Simulation summary

TiZrHf2N2 (Amm2, #38) by PBEsol -> unit cell volume 173.8 Å³, number of formula units Z 2
Cd3HgTe4 (Pc) by HSE06 -> unit cell volume 565.5 Å³, number of formula units Z 2
B2 MgLu by MACE-MPA-0 (machine-learned potential) -> unit cell volume 52.02 Å³, number of formula units Z 1, volume per atom 26.01 Å³
Li2CdSiSe4 (I-4) by PBEsol -> unit cell volume (16 atoms) 380.9 Å³
ZrAg3Si (I4mm) by r2SCAN -> unit cell volume (10 atoms) 188.5 Å³, volume per atom 18.85 Å³
VNp2Ba3O9 (P-3m1, #164) by r2SCAN -> unit cell volume (Z = 1) 229.5 Å³
MnNb (Pm-3m, #221) by PET-OMat-S (machine-learned potential) -> unit cell volume (2 atoms) 28.97 Å³
beta-SnSe (Cmcm) by rev-vdW-DF2 -> unit cell volume 214.2 Å³, number of atoms in the cell 8
MnCoNaRbSe3 (Cmc21, #36) by r2SCAN -> unit cell volume (28 atoms) 763.3 Å³
MgBeSe2 (I-42d) by HSE06 -> unit cell volume (Z = 4) 341.3 Å³
PbIBr (Pnma, #62) by r²SCAN+rVV10 -> unit cell volume (12 atoms) 403.7 Å³
BeGeN2 (Pna21, #33) by r²SCAN+rVV10 -> unit cell volume 147.0 Å³, number of formula units Z 4, volume per atom 9.190 Å³
zinc-blende CuCl (F-43m) by r²SCAN+rVV10 -> unit cell volume 150.9 Å³, number of atoms in the cell 8
rutile SnO2 (P42/mnm, #136) by MACE-MPA-0+D3(BJ) (machine-learned potential) -> unit cell volume 73.97 Å³, number of atoms in the cell 6
B2 ZnAu by vdW-DF -> unit cell volume (2 atoms) 34.46 Å³
Sb2Te3 (Fdd2, #43) by PET-OMat-S (machine-learned potential) (remark: doubtful: it relaxed to a cell whose proportions differ from the given one's by over 8%) -> unit cell volume 1447 Å³, number of formula units Z 8